Simulation summary

Q: What does r²SCAN give for Rh₂VAl intermetallic (space group P4/mmm, #123)?
A: The unit cell volume is 53.76 Å³ and the number of atoms in the cell is 4.

Task: estimate the r²SCAN result for MgRuZn₄ intermetallic (space group Immm, #71).
Answer: unit-cell volume 170.4 Å³ and number of atoms in the cell 12

Q: What does r²SCAN give for Sc6AlBi2 (space group P-62m)?
A: The volume of the unit cell (9 atoms) is 217.5 Å³.

Q: What does GGA-PBEsol give for TaVO₄ (tantalum vanadium oxide) (space group Cmmm, #65)?
A: The unit cell volume (12 atoms) is 130.8 Å³ and the volume per atom is 10.90 Å³.

Q: What does r2SCAN+D3 give for Li₂O₃Si (space group Cmc2₁, #36)?
A: The unit cell volume (Z = 4) is 229.7 Å³.

Q: What does HSE03 give for MoTa₂W₅ intermetallic (space group Pm, #6)?
A: The cell volume V is 129.7 Å³ and the number of formula units Z is 1.

Task: estimate the r²SCAN result for BaPt₄CuSn₂ intermetallic (space group R-3m, #166).
Answer: volume of the conventional unit cell (hexagonal axes, 24 atoms) 495.1 Å³

Task: estimate the MACE-MPA-0 (machine-learned potential) result for tetragonal BaO₂ (space group I4/mmm, #139).
Answer: unit-cell volume (6 atoms) 104.4 Å³

Task: estimate the GGA-PBEsol result for MoTa2VC2 (space group Pm).
Answer: unit cell volume (Z = 1) 75.30 Å³

Task: estimate the PET-OMAD-S (machine-learned potential) result for Ir (space group Cmcm).
Answer: unit-cell volume (4 atoms) 56.16 Å³

Q: What does r²SCAN give for V₃Te₂ (vanadium telluride) (space group I4/mmm, #139)?
A: The volume of the unit cell (Z = 2) is 209.7 Å³ and the volume per atom is 20.97 Å³.

Q: What does LDA give for InAlTe₃ (indium aluminum telluride) (space group R3c, #161)?
A: The volume of the unit cell (hexagonal axes, 30 atoms) is 848.4 Å³.

Task: estimate the HSE result for NaCa₂BiO₅ (sodium calcium bismuth oxide) (space group Immm, #71).
Answer: cell volume V 270.9 Å³, number of formula units Z 2 and volume per atom 15.05 Å³

Task: estimate the r2SCANh result for β-NOTa.
Answer: unit cell volume (Z = 4) 127.2 Å³

Task: estimate the MACE-MPA-0+D3(BJ) (machine-learned potential) result for Bi₄Cl₄SSe₃ (space group Pm, #6).
Answer: cell volume V (12 atoms) 330.0 Å³

Task: estimate the r²SCAN result for Ti₃Fe₄Ga intermetallic (space group P4/mmm, #123).
Answer: unit cell volume 107.5 Å³ and number of atoms in the cell 8

Task: estimate the r²SCAN result for Pd6SnPo2 (space group I4mm).
Answer: unit cell volume 355.0 Å³ and number of formula units Z 2

Q: What does TM give for B1 InN?
A: The conventional cell volume is 101.1 Å³, the number of atoms in the cell is 8 and the volume per atom is 12.64 Å³.

Q: What does SevenNet-l3i5 (machine-learned potential) give for full-Heusler Co₂GeMn?
A: The unit cell volume is 188.6 Å³, the number of formula units Z is 4 and the volume per atom is 11.79 Å³.

Q: What does r²SCAN give for Rb₂TaNbO₆ (rubidium tantalum niobium oxide) (space group Fm-3m, #225)?
A: The conventional cell volume is 526.0 Å³ and the number of formula units Z is 4.

Q: What does r²SCAN give for Os2Si3 (space group Pbcn)?
A: The volume of the unit cell is 560.8 Å³, the number of formula units Z is 8 and the volume per atom is 14.02 Å³.

Task: estimate the r²SCAN result for zircon-type O₄TmV.
Answer: volume of the conventional unit cell 310.9 Å³, number of atoms in the cell 24 and volume per atom 12.95 Å³

Q: What does LDA give for cotunnite-type Br₂Pb (space group Pnma, #62)?
A: The cell volume is 339.1 Å³ and the number of atoms in the cell is 12.

Q: What does HSE give for Co₂CuAl₃ intermetallic (space group P4/mmm, #123)?
A: The unit cell volume is 70.69 Å³, the number of atoms in the cell is 6 and the volume per atom is 11.78 Å³.